{"formula": "InPu2Cl6", "sg": "P-31m", "xc": "r2SCAN+rVV10 shifted to the HSE06 gap", "computed offset of the absorption onset above the band gap [eV]": 0.00, "E_onset (direct absorption, α = 10/μm) [eV]": 0.68, "optical absorption coefficient for vertical transitions at a wavelength of 589 nm [per μm]": 0.90}
{"formula": "La6LuSe8", "sg": "Fm-3m", "xc": "MS-PBEl", "density of states N(E) averaged over approximately E_F ± 0.4 eV [states/eV per atom]": 0.463}